Computed values

1. Ru₅PdAl₆ [Immm, no. 71]: r2SCAN K0 213 GPa
2. HfCuAu [P4/mmm, no. 123]: r2SCAN K0 160 GPa
3. InGaBSb₃ [Cc, no. 9]: PET-MAD-S 1.6 (machine-learned potential) K0 58 GPa
4. Sr₃Au₄Al₂ [C2/m, no. 12]: r2SCAN K0 52 GPa
5. Sc6Ru7Ga16 [Fm-3m]: r2SCAN K0 132 GPa
6. Tl₂Te [P3̄m1, no. 164]: r²SCAN+rVV10 K0 23 GPa
7. Ag₂TiSiO₅ [P4/nmm, no. 129]: r2SCAN K0 125 GPa
8. TiCoIrAl [P4₂22, no. 93], same cell size and shape as TiCoNiAl: MACE-MPA-0 (machine-learned potential) K0 291 GPa
9. CaFeAs₂O₆ [R3, no. 146]: PET-OMat-S (machine-learned potential) K0 27 GPa
10. LaAlH6 [R-3m]: r2SCAN K0 69 GPa
11. PuGa₃ [Pm3̄m, no. 221]: PET-OMat-S (machine-learned potential) K0 64 GPa
12. Li₂TlBiBr₆ [R3̄, no. 148]: r²SCAN+rVV10 K0 16 GPa